First-principles data

Calculations on AgVF6 (P42/mcm) with r2SCAN shifted to the HSE06 gap yield a calculated onset energy in excess of the band gap Eg of 0.06 eV, a direct optical absorption onset E_onset at 10 μm⁻¹ of 2.74 eV, a coefficient of direct absorption for 589 nm light of 0.00 per μm and a photovoltaic efficiency limit of a 0.5 μm film from direct optical transitions of 10.1 %.
Calculations on ordered In0.375Ga0.625P0.25As0.75 (R3m) (+0.8% biaxial strain in the (0001) plane) with DFT-PBEsol (remark: without LO-TO splitting) yield a maximum zone-center phonon frequency (no LO-TO splitting) of 346 cm⁻¹.